C12H11I2N2ORh [No. 2] by r²SCAN+rVV10 -> formation energy -0.1 eV/atom
PbCs2Si [No. 88] by HSE06 hybrid DFT -> formation energy -0.2 eV/atom
CaLiCl3 [No. 161] by DFT (PBEsol) -> formation energy -2.2 eV/atom
NbCuNa2S4 [No. 111] by r²SCAN+rVV10 -> formation energy -1.0 eV/atom
fluoborite (Mg3BO3F3) by r2SCAN meta-GGA -> formation energy -3.3 eV/atom
Ti5N2 [No. 15] by r2SCAN meta-GGA -> formation energy -1.2 eV/atom
RhRbF6 [No. 148] by r2SCAN meta-GGA -> formation energy -2.1 eV/atom
AlIn3As2Sb2 [No. 42] by SCAN (remark: doubtful: it includes the strain energy of another functional's geometry) -> formation energy -0.3 eV/atom
Sc2SbSe [No. 62] by r2SCAN meta-GGA -> formation energy -1.5 eV/atom
SnKAs [No. 156] by vdW-DF -> formation energy -0.5 eV/atom
Fe2Co3 [C2/m] by r2SCAN meta-GGA -> formation energy -0.1 eV/atom
GaZnZr4 [No. 97] by r2SCAN meta-GGA -> formation energy -0.4 eV/atom
WTi2 [No. 164] by r2SCAN meta-GGA -> formation energy 0.0 eV/atom
PbSnSr3Li4N6 [No. 8] by optB88-vdW -> formation energy -0.5 eV/atom
Pd4MnTe [No. 12] by r2SCAN meta-GGA -> formation energy -0.3 eV/atom
CaHCl2 [No. 12] by r²SCAN+rVV10 -> formation energy -2.1 eV/atom